| crystal | space group | theory | result |
|---|---|---|---|
| Al5Ag | Pmma | r²SCAN | volume of the unit cell 196.8 Å³; number of formula units Z 2; volume per atom 16.40 Å³ |
| AlAs4B3 | R3m, No. 160 | PBEsol | volume of the unit cell (hexagonal axes) 375.1 Å³; number of atoms in the cell 24 |
| Sr2CdWO6 | Imm2 | r²SCAN | volume of the unit cell 279.0 Å³; number of atoms in the cell 20; volume per atom 13.95 Å³ |
| CoFeNi4Ta2 | Cmmm, No. 65 | PBEsol | volume of the unit cell 190.4 Å³; number of formula units Z 2 |
| AlNO2Zn2 | Cmc21, No. 36 | r2SCAN+rVV10 | volume of the unit cell (Z = 4) 269.0 Å³ |
| VMoC2 | R-3m | PBEsol | volume of the unit cell (hexagonal axes, Z = 3) 113.6 Å³ |
| CoHfNiSi3 | R3m, No. 160 | PBEsol | volume of the unit cell (hexagonal axes, Z = 3) 257.2 Å³; volume per atom 14.29 Å³ |
| Cr2Ge3MnTi3 | Amm2, No. 38 | r²SCAN | volume of the unit cell (Z = 2) 271.6 Å³; volume per atom 15.09 Å³ |
| HfN8RuZr6 | P2/m, No. 10 | PET-OMat-S (machine-learned potential) | volume of the unit cell 188.5 Å³; number of formula units Z 1 |
| Al3C4Si2Zr3 | P-3m1, No. 164 | mBEEF | volume of the unit cell (12 atoms) 161.6 Å³ |
| Lu2O7Sc3 | Cm, No. 8 | r²SCAN | volume of the unit cell (24 atoms) 278.6 Å³ |
| AuAg2PdIn | R3m | r²SCAN | volume of the unit cell (hexagonal axes) 268.8 Å³; number of formula units Z 3; volume per atom 17.92 Å³ |